Computed values

PBE run on hafnium zirconium tantalum nitride (Hf2ZrTa3N6) (P-62m, #189) finished: unit-cell volume = 135.1 Å³, number of formula units Z = 1, volume per atom = 11.26 Å³
PBE run on intermetallic MnCoNi2 (Pmmm, #47) finished: volume of the unit cell = 44.97 Å³, number of atoms in the cell = 4, volume per atom = 11.24 Å³
rSCAN run on Mn3GaN (manganese gallium nitride) (Pm-3m, #221) (remark: doubtful) finished: unit cell volume = 63.02 Å³, number of atoms in the cell = 5
r2SCAN run on BaIr2Pd (R3m) finished: unit cell volume (hexagonal axes, Z = 3) = 279.3 Å³
r2SCAN run on CeAg2Si2 (I4/mmm) finished: unit cell volume = 192.6 Å³, number of atoms in the cell = 10
PBEsol run on Cd2 S1 Te1 (P3m1, #156) finished: volume of the conventional unit cell = 116.8 Å³, number of formula units Z = 1, volume per atom = 29.21 Å³
vdW-DF2 run on Li2 Se1 Sn1 Te3 Zn1 (Cm, #8) finished: unit-cell volume (Z = 2) = 513.0 Å³
HSE06 run on KH3Se2O6 (potassium trihydrogen selenite) (Pbcn, #60) finished: unit cell volume (Z = 4) = 681.6 Å³
r2SCAN run on NiAl6TiO12 (R3c) finished: conventional cell volume (hexagonal axes, Z = 6) = 1068 Å³
PET-MAD-S 1.6 (machine-learned potential) run on calcium indium chloride (CaInCl6) (Fm-3m, #225) finished: volume of the conventional unit cell (32 atoms) = 1150 Å³, volume per atom = 35.92 Å³
LDA run on face-centered cubic gold finished: volume of the unit cell = 67.44 Å³, number of atoms in the cell = 4, volume per atom = 16.86 Å³
r2SCAN+rVV10 run on intermetallic HgBi2 (I4/mmm, #139) finished: volume of the unit cell = 186.4 Å³, number of atoms in the cell = 6, volume per atom = 31.07 Å³
vdW-DF run on cadmium mercury zinc sulfide (CdHg2Zn2S5) (R3m, #160) finished: unit-cell volume (hexagonal axes) = 766.0 Å³, number of atoms in the cell = 30
r2SCAN+rVV10 run on antifluorite K2ReCl6 (Fm-3m) finished: volume of the unit cell (Z = 4) = 919.8 Å³
r2SCAN run on Hf2ZrTiN2 (Amm2) finished: cell volume V = 177.4 Å³, number of formula units Z = 2
PET-OMat-S (machine-learned potential) run on zinc manganese telluride (ZnMnTe2) (R3m, #160) (remark: not the ground state) finished: unit cell volume (hexagonal axes, 12 atoms) = 370.4 Å³
PBE+D3(BJ) run on rock-salt LiCl (Fm-3m) finished: volume of the conventional unit cell (8 atoms) = 127.8 Å³
r2SCAN run on CsCdTl3 (I4mm) finished: volume of the conventional unit cell = 356.0 Å³, number of atoms in the cell = 10, volume per atom = 35.60 Å³
PBEsol run on fcc titanium finished: unit-cell volume (4 atoms) = 66.62 Å³, volume per atom = 16.66 Å³
HSEsol run on chromium molybdenum carbide (CrMoC2) (P-6m2, #187) finished: volume of the unit cell = 35.81 Å³, number of atoms in the cell = 4, volume per atom = 8.953 Å³
PET-OMAD-S (machine-learned potential) run on magnesium tin telluride (Mg3SnTe4) (I-42m, #121) finished: unit cell volume = 576.9 Å³, number of formula units Z = 2
PBEsol run on Co2In2Ge (P-3m1) finished: unit-cell volume (5 atoms) = 78.29 Å³, volume per atom = 15.66 Å³
PBE run on yttrium osmium boride (YOs4B4) (P4_2/n, #86) finished: unit-cell volume = 228.8 Å³, number of formula units Z = 2
PBEsol run on scandium aluminum nitride (ScAlN2) (P3m1, #156) finished: volume of the conventional unit cell = 48.93 Å³, number of formula units Z = 1
r2SCAN run on yttrium palladium antimonide (YPd2Sb) (P6_3/mmc, #194) finished: cell volume (8 atoms) = 161.8 Å³
PBEsol run on ordered Zr0.5Ti0.5N (P4/mmm, #123) finished: cell volume V = 42.83 Å³, number of atoms in the cell = 4
PBEsol run on cubic aluminum arsenide finished: cell volume = 182.7 Å³, number of atoms in the cell = 8
HSEsol run on cesium sodium telluride (CsNaTe) (P4/nmm, #129) finished: cell volume V = 234.4 Å³, number of atoms in the cell = 6, volume per atom = 39.06 Å³
PBEsol run on Hf2TiN3 (P-3m1) finished: cell volume (6 atoms) = 64.46 Å³
r2SCAN run on FeAs2 (Pnnm) finished: volume of the unit cell (6 atoms) = 90.00 Å³
PBE run on Li4Mo3O8 (R3m) finished: volume of the unit cell (hexagonal axes, Z = 3) = 438.8 Å³
PBE+D3(BJ) run on tantalum hafnium selenide (TaHfSe4) (P-6m2, #187) finished: unit-cell volume = 136.3 Å³, number of atoms in the cell = 6, volume per atom = 22.72 Å³